Computed values

Y2HfCu4Ge4 (space group Immm); DFT (r2SCAN); colour parameter L* 75; colour parameter a* -1; b* -1; C* 1
Au5Sn7 (space group C2/m); DFT (r2SCAN); colour parameter L* 91; colour parameter a* 0.00; b* 1; C* 1
CsCl-type MgPd (space group Pm-3m); DFT (r2SCAN); colour parameter L* 83; colour parameter a* 0.00; b* 10; C* 10
BaHgIn3 (space group I4mm); DFT (r2SCAN); colour parameter L* 81; colour parameter a* 0.00; b* -4; C* 4
BaCu2P4 (space group Fddd); DFT (r2SCAN); colour parameter L* 71; colour parameter a* -1; b* 0.00; C* 1
Ca3InAl (space group Cmcm); DFT (r2SCAN); colour parameter L* 81; colour parameter a* 4; b* 7; C* 8
Fe2VGa (space group P4/mmm); DFT (r2SCAN); colour parameter L* 80; colour parameter a* 3; b* 0.00; C* 3
CaRhAs2 (space group Pnma); DFT (r2SCAN); colour parameter L* 74; colour parameter a* -3; b* 2; C* 4
Ag5Au2Sn (space group Pbam); DFT (r2SCAN); colour parameter L* 91; colour parameter a* -2; b* 4; C* 4
β-LiSn; DFT (r2SCAN); colour parameter L* 82; colour parameter a* -1; b* -4; C* 4
Sc4Ag3Sn (space group P4/mmm); DFT (r2SCAN); colour parameter L* 72; colour parameter a* 0.00; b* 5; C* 5
La3Ru2Si4 (space group C2/m); DFT (r2SCAN); colour parameter L* 73; colour parameter a* 1; b* 1; C* 2
GeSi2P4 (space group P-42m); DFT (r2SCAN); colour parameter L* 67; colour parameter a* 1; b* -2; C* 2
tin antimonide (space group I4mm); r2SCAN+rVV10; colour parameter L* 87; colour parameter a* 0.00; b* -2; C* 2
Sr2Pt9Al16 (space group Immm); DFT (r2SCAN); colour parameter L* 77; colour parameter a* 5; b* 12; C* 13
L21 YbAu2In; DFT (r2SCAN); colour parameter L* 93; colour parameter a* -2; b* 7; C* 7
Sc6Ir5In (space group Immm); DFT (r2SCAN); colour parameter L* 72; colour parameter a* 8; b* 16; C* 18
Ba3YMg4 (space group P4/mmm); DFT (r2SCAN); colour parameter L* 75; colour parameter a* 1; b* -4; C* 4
Sr2MnCrO6 (space group Fm-3m); r2SCAN+U; colour parameter L* 57; colour parameter a* 1; b* -5; C* 5
Sr2Pt3Zn4Sn (space group P-4m2); DFT (r2SCAN); colour parameter L* 82; colour parameter a* -2; b* 5; C* 5
Ba2Ga3Al5 (space group P-4m2); DFT (r2SCAN); colour parameter L* 83; colour parameter a* -1; b* -3; C* 3
HfRuAl (space group Cmcm); DFT (r2SCAN); colour parameter L* 74; colour parameter a* -2; b* 0.00; C* 2
CuNi2Te3 (space group P21/m); r2SCAN+rVV10; colour parameter L* 75; colour parameter a* 0.00; b* 13; C* 13
YCoSi3 (space group Cmmm); DFT (r2SCAN); colour parameter L* 71; colour parameter a* 1; b* -3; C* 3